Computed values

compound  symmetry  method  result
alpha-quartz SiO2  P3221  r²SCAN  cell volume 113.9 Å³; number of atoms in the cell 9
Ca2AsP7  P1  GGA-PBEsol  volume of the conventional unit cell 230.3 Å³; number of formula units Z 1
orthorhombic CaGeO<sub>3</sub>  Pbca, No. 61  r²SCAN  unit-cell volume (Z = 16) 1094 Å³
hexagonal N<sub>4</sub>ZnZr<sub>6</sub>  P6<sub>3</sub>/mmc, No. 194  r²SCAN  volume of the conventional unit cell 322.7 Å³; number of atoms in the cell 22